Computed values

compound	space group	theory	result
GaAl4P4Sb	R3m	r2SCAN	conventional cell volume (hexagonal axes) 662.9 Å³; number of formula units Z 3
Mo4W3Al	Pmmm	r2SCAN	volume of the unit cell 124.8 Å³; number of formula units Z 1